First-principles data

At the r2SCAN meta-GGA level, B on Si's site next to Ga on Si's site in zinc-blende SiGe (F-43m) (an ordered alloy) (remark: B_Si–Ga_Si(-2) can rearrange into a lower defect) shows a lowest energy found relative to the nearest pair (charge -2, 5.55 Å apart) of -0.07 eV.

At the r2SCAN meta-GGA level, Hf on In's site next to Si on In's site in bixbyite In2O3 (Ia-3) shows a lowest energy found relative to the nearest pair (charge +2, 5.08 Å apart) of 0.24 eV and a lowest energy found relative to the nearest pair (charge +2, 5.13 Å apart) of 0.23 eV.